DFT results

crystal & space group & case & theory & remark & result \\
\hline
RbAgRuCl6 & C2, No. 5 & - & r2SCAN+rVV10 & - & average atomic basin volume of rubidium from Bader analysis 28.0 Å^3; average atomic basin volume of silver from Bader analysis 20.6 Å^3; average atomic basin volume of ruthenium from Bader analysis 12.5 Å^3; average atomic basin volume of chlorine from Bader analysis 28.4 Å^3 \\
CuPt2RhO6 & Cmmm, No. 65 & - & r2SCAN+U & - & V/N 11.1 Å³/atom \\
Na4CoO3 & Cc, No. 9 & - & r2SCAN+U & - & linear pressure coefficient of Eg 53.7 meV/GPa; theoretical volume deformation potential of the band gap aV -2.74 eV; theoretical hydrostatic deformation potential of the lowest direct gap (dE/d ln V) -2.65 eV; logarithmic volume derivative of the magnetic moment 0.01; bulk modulus B 50.9 GPa \\
Cu3Ag3In2 & R-3m, No. 166 & m/n superlattice, m = 2, n = 2 & LDA & - & average DOS within approximately ±0.4 eV of the Fermi level 0.303 states/eV per atom \\
Ca2Sb2S5 & P21/c & electrons & r2SCAN with spin–orbit coupling & - & highest power factor normalised by the relaxation time at room temperature 19 ×10¹⁰ W/(m K² s); highest power factor normalised by the relaxation time at 600 K 29 ×10¹⁰ W/(m K² s); highest power factor normalised by the relaxation time at 900 K 35 ×10¹⁰ W/(m K² s) \\
GaB2NSb2 & P3m1 & - & rSCAN & - & average DOS within approximately ±0.2 eV of the Fermi level 0.075 states/eV per atom \\
Hf3Tc2In & P4/mmm, No. 123 & - & r2SCAN & - & V/N 18.8 Å³/atom \\
AgAlSnTe4 & I-4, No. 82 & - & MACE-MPA-0 (machine-learned potential) & - & C44 18.56 GPa; Poisson's ratio from the Hill-averaged bulk and shear moduli 0.282; longitudinal sound velocity vl (polycrystalline) 2.833 km s⁻¹; polycrystalline transverse sound velocity 1.561 km s⁻¹; θD from the mean sound velocity 158.7 K \\
LaSc0.25Lu0.75O3–SrSnO3 heterointerface, strained to SrSnO3 (001) & - & - & a dielectric-dependent hybrid with spin–orbit coupling & this method failed a lab check: barrier for electrons & CBO (second layer relative to the first layer) -3.112 eV \\
TlSbO3 & R3m, No. 160 & - & the study of doping limits (r2SCAN, against HSE06's band edges) & - & EC − EF at the n-type doping limit -0.05 eV \\
Sr3CeTi4O12 & Pm, No. 6 & - & r2SCAN+U & - & formation enthalpy -3.49 eV atom⁻¹ \\
RbLiP2O6 & Fdd2, No. 43 & - & G0W0 with the Bethe-Salpeter equation (from r2SCAN) & - & theoretical optical energy gap from BSE on top of G0W0 7.83 eV; lowest direct excitonic transition energy from G₀W₀ and the Bethe–Salpeter equation 7.83 eV; theoretical electron–hole binding energy counted in the optical gap E_opt 1.27 eV \\